Formula, Space group, Case, Theory, Remark, Result
CaPt4In2Sn, R-3m, -, DFT (PBEsol), -, lowest optical phonon frequency at Γ (imaginary shown as negative) 13.76 cm-1
Y2NiRhO6, P21/c, -, r2SCAN+U, -, atomic volume 11.2 A^3/atom
FeRh4Al3, P4/mmm, -, DFT (r2SCAN), -, K0 216 GPa
Y3FeCo6Ni2, R-3m, -, DFT (r2SCAN), -, saturation magnetization 0.73 T; spin polarization at the Fermi level -48 %
SiGe (Ge fraction 0.21875)/SiGe (Ge fraction 0.75) heterostructure (substrate: Si0.5Ge0.5(001)), -, -, HSE06+SOC, -, electron barrier from Si0.78125Ge0.21875 into Si0.25Ge0.75 0.404 eV; hole barrier from Si0.78125Ge0.21875 into Si0.25Ge0.75 -0.426 eV; calculated bandgap of Si0.78125Ge0.21875 0.870 eV; calculated bandgap of Si0.25Ge0.75 0.848 eV
UOI3, C2/m, -, r2SCAN+rVV10 shifted to the HSE06 gap, -, calculated onset energy in excess of the band gap Eg 0.08 eV; photon energy at which the direct absorption coefficient reaches 10 μm⁻¹ 2.08 eV; α at 589 nm (direct transitions only) 11 per μm; ideal solar conversion efficiency of a 0.5 micron thick PV cell without phonon-assisted absorption 30.5 %
Ba2FeSbS5, Pnma, -, r2SCAN+rVV10, -, shear modulus 19.7 GPa; Young's modulus (Y) 49.4 GPa; transverse contraction ratio 0.26; crystallographic density Dx 4.27 g/cm³; bulk modulus of elasticity 33.5 GPa; universal anisotropy 0.62
In7Te10, R32, at 300 kelvin, r2SCAN+rVV10, -, median MFP of heat-carrying phonons 82 nm; median group velocity vg of the heat carriers 1.4 km s⁻¹; median phonon lifetime (heat-carrying modes) 43 ps
BaLa2Se4, I-42d, at 300 kelvin, r2SCAN+rVV10, -, cutoff frequency for 50% of the phonon heat transport 45 cm-1; cutoff frequency for 90% of the phonon heat transport 124 cm-1
BiCuP2Se6, R-3, -, r2SCAN+SOC, "The undoped crystal's own electrons and holes change the coefficient by 10 μV/K or more up to 10¹⁸ per cm³ at 900 K, and the second set's often at heavier doping and lower temperature too. Those values hang on the gap, and on giving electrons and holes the same relaxation time. r2SCAN usually makes a gap too narrow", thermoelectric power of the undoped crystal parallel to the a axis at 900 K -341 μV K⁻¹; Seebeck coefficient Sc of the undoped material at 900 K 360 μV K⁻¹
fcc lead(100) grown on cubic LaMg(100), -, -, r2SCAN+rVV10, -, interface separation energy 1.80 J/m^2; shortest distance across the interface 3.31 Å; junction contact potential 1.42 eV
Y3CuAu2Cd2In, Amm2, -, DFT (r2SCAN), -, absorption cross section per unit volume of a small sphere in water from 400 to 700 nm 20 μm²/μm³; absorption cross section per unit volume of a small sphere in water from 700 to 1350 nm 5.6 μm²/μm³
zinc uranate (ZnUO4), P2/c, zinc-site lithium (LiZn), "the study of a defect (r2SCAN, against HSE06's band edges)", -, mid-gap defect formation energy in the most favourable chemical-potential limit 0.70 eV
monoclinic tantalum ditelluride, C2/m, "(40-1) surface, top layer Te, then Te, TaTe and Ta", r2SCAN+rVV10, -, WF 5.04 eV
Tl3PaPu3S8, R-3m, -, r2SCAN+rVV10 shifted to the HSE06 gap, -, calculated onset energy in excess of the band gap Eg 0.02 eV; photon energy at which the direct absorption coefficient reaches 10 μm⁻¹ 1.87 eV; α at 589 nm (direct transitions only) 28 per μm; ideal solar conversion efficiency of a 0.5 micron thick PV cell without phonon-assisted absorption 23.2 %
YAgGe2, P4/mmm, -, DFT (r2SCAN), -, 4d orbital population per Y atom (occupied states) 2.4; normalized first moment of the occupied Y 4d projected density of states about EF -2.93 eV; 4d orbital population per Ag atom (occupied states) 9.8; normalized first moment of the occupied Ag 4d projected density of states about EF -5.04 eV; 4s orbital population per Ge atom (occupied states) 1.5; normalized first moment of the occupied Ge 4s projected density of states about EF -8.31 eV
Y3Ga3Cr2O12, Ia-3d, at 600 K, r2SCAN+U, -, cutoff frequency for 50% of the phonon heat transport 55 cm-1; cutoff frequency for 90% of the phonon heat transport 133 cm-1
ErSi, Cmcm, -, DFT (r2SCAN), -, absorption cross section per unit volume of a small sphere in water from 400 to 700 nm 12 μm²/μm³; absorption cross section per unit volume of a small sphere in water from 700 to 1350 nm 7.4 μm²/μm³
BaSrCa4P4, C2/m, -, PET-MAD-S 1.6 (machine-learned potential), -, atomic volume 29.8 A^3/atom
HfTiSn, P63/mmc, -, DFT (r2SCAN), -, mean Hf Bader volume 18.3 Å³; mean Ti Bader volume 13.2 Å³; mean Sn Bader volume 27.4 Å³
HgCd2S3, Cmc21, "Li on Cd's site, in the growth that favours it most", r2SCAN+rVV10 with HSE06 band edges, -, midgap formation energy 0.40 eV
SrScPt2Ga, I-4m2, -, DFT (r2SCAN), -, free-carrier plasma frequency 3.99 eV; rms electron group velocity at EF 4.79 ×10⁵ m/s; λ × ρ0 15.8 ×10⁻¹⁶ Ω m²; minimum unscreened plasma frequency 3.80 eV; max. plasma freq. 4.08 eV; resistivity–mean free path product along the best axis 14.3 ×10⁻¹⁶ Ω m²
Sr4GaTaO8, Cmmm, -, DFT (r2SCAN), -, elastic stiffness constant C44 68.5 GPa; elastic stiffness constant C55 78.1 GPa; elastic stiffness constant C66 69.7 GPa
SrCaPdAg, Amm2, -, DFT (r2SCAN), -, g(EF) 0.44 per eV per atom